Computed values

Calculations on MgI2 on ZrS2 with r²SCAN+rVV10 with HSE06 band edges (remark: this method failed a lab check: barrier for holes) yield a valence-band edge of ZrS2 above that of MgI2 of -0.223 eV. With r²SCAN with HSE06 band edges, we obtain for a Mg dopant on an Al site in monoclinic Al4SiO8 (space group C2/m, no. 12) (on the 4i (0.24, 0, 0.64) site) (remark: further charges may be stable) a ZPL (e⁻ capture at q = 0) of 4.99 eV, a relaxation energy E_rel (electron capture, initial charge 0) of 1.35 eV, a mean energy of the phonons coupled to electron capture by a center of charge 0 of 83 meV, a lower bound to the Huang-Rhys S factor for electron capture at a centre in charge state 0 of 16.3, a classical barrier for electron capture by multiphonon emission at a center of charge 0 of 2.44 eV and a PL peak position for radiative electron capture by the 0 charge state of 3.64 eV. Calculations on rhombohedral Na4CeNp3S8 (space group R-3m, no. 166) with DFT-r2SCAN yield a m_e* (DOS) of 0.57 m0, a N_C (300 K) of 1.1e+19 cm⁻³, an energy offset of the next same-spin conduction band of 0.00 eV, an energy separation to the opposite-spin conduction band minimum of 0.52 eV, a valence band DOS mass of 18 m0 and a N_v at 300 K of 1.9e+21 cm⁻³. Calculations on Nb2P5 (space group Pnma) with DFT-r2SCAN yield a 44 component of the elastic stiffness tensor in Voigt notation of 72.4 GPa, a 55 component of the elastic stiffness tensor in Voigt notation of 75.6 GPa and a 66 component of the elastic stiffness tensor in Voigt notation of 126 GPa.